Computed values

When manganese tin fluoride (MnSn$_2$F$_6$) [#15] is calculated with HSE, the sizes of the largest moments within atomic spheres (Mn) is 4.20 μB.

We ran r2SCAN+rVV10 on VSbO$_2$F$_6$ [#2] and found that its elastic constant (C45) is -0.4 GPa, its elastic constant (C46) is -0.7 GPa and its elastic constant (C56) is 1.7 GPa.

We ran r²SCAN on the Ni-Rh-Pd compound NiRh$_4$Pd [#123] and found that its volume is 13.5 Å³ per atom.

We ran r2SCAN+rVV10 on tetragonal HgCdTe$_2$(100) [zincblende (110)] deposited on wurtz-stannite AgCd$_2$GaS$_4$(100) and found that its work of separation is 0.35 J/m², its shortest distance across is 2.63 Å and its interface dipole is -0.38 eV.